r2SCAN+U predicts that GdVO₄ [I4₁/amd, tetragonal] has a modulus of rigidity of 49 GPa and a modulus of elasticity of 130 GPa. HSE06+SOC predicts that holes in InGaTe₃ [Cc, monoclinic] has a thermoelectric power at 300 K and a carrier density of 1e+18 cm⁻³ of 372 μV K⁻¹, a thermoelectric power at 300 K and a carrier density of 1e+19 cm⁻³ of 191 μV K⁻¹, a thermoelectric power at 300 K and a carrier density of 1e+20 cm⁻³ of 77 μV K⁻¹ and a thermoelectric power at 300 K and a carrier density of 1e+21 cm⁻³ of 32 μV K⁻¹.